Calculated properties

Task: estimate the r2SCAN meta-GGA result for MoMn (space group Pm-3m).
Answer: total spin moment 1.4 μB per formula unit

Q: What does r2SCAN meta-GGA give for KLaNb4O12 (space group Amm2)?
A: The total spin moment per formula unit is 0.00 μB.

Task: estimate the r2SCAN+rVV10 result for CaSeSnTe (space group P4/mmm).
Answer: total spin moment 0.00 μB per formula unit

Task: estimate the DFT (PBE) result for SrBeTiPb2 (space group P4/nmm) (remark: doubtful; another spin order may be lower).
Answer: magnetic moment 1.56 μB per formula unit

Task: estimate the DFT-LDA result for WV3S8 (space group P-6m2).
Answer: total spin moment 0.37 μB/formula unit

Task: estimate the r2SCAN meta-GGA result for Ge5KNi10 (space group P4/m) (remark: the magnetic order is undecided).
Answer: net magnetic moment 0.57 μB per formula unit

Q: What does DFT (PBEsol) give for Ti2TaWCo8Ni4 (space group Fmm2) (remark: another spin order may be lower)?
A: The total spin moment is 3.37 μB per formula unit.

Task: estimate the r2SCAN meta-GGA result for cesium hexafluorostannate(IV) (Cs2SnF6) (space group P-3m1).
Answer: magnetic moment per formula unit 0.00 μB